Formula & Symmetry & Functional & Bulk elastic modulus [GPa] \\
\hline
ZnPd$_{6}$Ta & P4/mmm, No. 123 & PET-OMat-S (machine-learned potential) & 171 \\
Bi$_{4}$PdRh & P4/mmm, No. 123 & r²SCAN+rVV10 & 92 \\
La4As2O3S6 & Iba2 & DFT (r2SCAN) & 46 \\
ScTiS & P4/nmm & DFT-PBEsol & 105 \\